Sr2Te3O8 [C2/c]; r2SCAN; effective mass mn* for electrons 4° away from [10−1] 0.81 m0; electron mass parallel to the b-axis 2.9 m0; effective mass mn* for electrons 9° away from [101] 3.5 m0
EuHf(AsO4)2 [C2]; r2SCAN; E_hull 69 meV/atom; crystal binding energy relative to isolated atoms 5.45 eV atom⁻¹; density ρ 5.74 g/cm³; spin-orbit-corrected formation energy per atom -2.361 eV atom⁻¹
ZrB [R-3m]; PBEsol; compression modulus 160 GPa
HfIrPdZn [F-43m]; r2SCAN; imaginary part of the dielectric constant due to interband transitions at 3 eV 12; imaginary part of the dielectric constant due to interband transitions at 5 eV 11
SrAl2(PO4)2F2 [P2_12_12_1], p-type transport; r²SCAN + SOC (remark: The holes are so heavy that they may hop rather than move in bands, which the calculation assumes); Seebeck coefficient at 900 K and a carrier concentration of 1e+18 cm⁻³ 839 μV K⁻¹; Seebeck coefficient at 900 K and a carrier concentration of 1e+19 cm⁻³ 641 μV K⁻¹; Seebeck coefficient at 900 K and a carrier concentration of 1e+20 cm⁻³ 442 μV K⁻¹; Seebeck coefficient at 900 K and a carrier concentration of 1e+21 cm⁻³ 244 μV K⁻¹
Mg5RhPd4 [P4/mmm]; r2SCAN; imaginary part of the dielectric constant due to interband transitions at 0.5 eV 74; imaginary part of the dielectric constant due to interband transitions at 0.75 eV 37; imaginary part of the dielectric constant due to interband transitions at 1 eV 26; imaginary part of the dielectric constant due to interband transitions at 1.25 eV 19; imaginary part of the dielectric constant due to interband transitions at 1.5 eV 16; imaginary part of the dielectric constant due to interband transitions at 2 eV 9.9
Ca2Ga2SiO6(OH)2 [I-42m]; HSE06; clamped-ion dielectric permittivity ε(∞) 2.77; optical refractive index 1.66; birefringence δ 0.001; normal-incidence reflectance below the band gap 0.062; electronic polarizability αe 15.7 Å³ per formula unit
KTl(SH)2 [I4/m]; r2SCAN; K 3p orbital occupancy per atom 6.0; occupied K 3p band centre relative to the VBM -13.36 eV; Tl 6s orbital occupancy per atom 1.9; occupied Tl 6s band centre relative to the VBM -4.09 eV; Tl 6p orbital occupancy per atom 1.0; H 1s orbital occupancy per atom 0.5